DFT results

triclinic C15H10Br2N2O2 (space group No. 2)
functional: r²SCAN+rVV10
heat of formation: -0.08 eV atom⁻¹